Formula; Space group; Case; Theory; Remark; Result
C₄H₁₆Fe₃N₄Se₄; C2/c, no. 15; -; r2SCAN+rVV10 shifted to the HSE06 gap; -; "long-wavelength refractive index 2.20; optical dielectric constant 4.84; refractive index n (λ = 589 nm) 2.47; birefringence in the long-wavelength limit 0.202; Δn at 589 nm 0.364; direct-transition absorption onset at α = 1 × 10⁴ cm⁻¹ 2.30 eV"
BeSb2O6; P42/mnm; -; r2SCAN shifted to the HSE06 gap; -; "direct-transition absorption onset at α = 1 × 10⁴ cm⁻¹ 4.31 eV; theoretical excess of the optical onset over the energy gap 0.85 eV; direct-transition absorption onset at α = 10 × 10⁴ cm⁻¹ 5.37 eV; linear absorption coefficient (direct transitions, 589 nm) 0.00 per μm; ideal solar conversion efficiency of a 0.5 micron thick PV cell without phonon-assisted absorption 0.0 %"
Ca2Zr7O16; R-3; electrons; r2SCAN with spin–orbit coupling; -; "Seebeck coefficient at 900 K and a carrier concentration of 1e+18 cm⁻³ -799 μV/K; Seebeck coefficient at 900 K and a carrier concentration of 1e+19 cm⁻³ -601 μV/K; Seebeck coefficient at 900 K and a carrier concentration of 1e+20 cm⁻³ -402 μV/K; Seebeck coefficient at 900 K and a carrier concentration of 1e+21 cm⁻³ -204 μV/K"
NbK₃F₈; P6₃mc, no. 186; -; r2SCAN shifted to the HSE06 gap; -; "ordinary refractive index at 589 nm 1.51; index of refraction along c at a wavelength of 589 nm 1.52"
Ba2CaPt4Bi3; P-4m2; -; r2SCAN+rVV10; -; "Ca quadrupolar coupling constant CQ (absolute value) 2.95 MHz; highest NQR transition frequency for Ca 0.633 MHz"
GeSi3; R3m; -; r2SCAN+rVV10; -; incompressibility 93 GPa
fcc scandium dihydride; -; -; r²SCAN; -; phonon energy ħω below which 50% of the resistivity ρ(77 K) arises 28 meV
VZnNaO₄; I-4, no. 82; -; r2SCAN with spin–orbit coupling; -; "magnitude of the valence-band spin splitting 0.00 meV; conduction-band spin splitting 0.00 meV"
K₂C₂O₄·H₂O; C2/c, no. 15; conduction electrons; r2SCAN with spin–orbit coupling; The electrons are so heavy that they may hop rather than move in bands, which the calculation assumes; "Seebeck coefficient at 900 K and a carrier concentration of 1e+18 cm⁻³ -791 μV/K; Seebeck coefficient at 900 K and a carrier concentration of 1e+19 cm⁻³ -592 μV/K; Seebeck coefficient at 900 K and a carrier concentration of 1e+20 cm⁻³ -393 μV/K; Seebeck coefficient at 900 K and a carrier concentration of 1e+21 cm⁻³ -190 μV/K"
orthorhombic Si₂N₂O(110)/triclinic Ca₂V₂O₇(100) junction; -; -; r2SCAN+rVV10; -; "work of separation 2.01 J m⁻²; minimum atom–atom distance between film and substrate 1.64 Å; potential step due to the interface dipole 0.86 eV"
orthorhombic lanthanum yttrium oxide; Pnma, no. 62; lanthanum vacancy; HSE; -; "(1+/1−) charge transition level above the VBM 1.37 eV; (1+/1−) charge transition level below the CBM 4.96 eV"
alpha-ThSi2-type lanthanum disilicide; -; La 3d5/2 photoelectron line; HSE; -; binding energy relative to the Fermi level 826.72 eV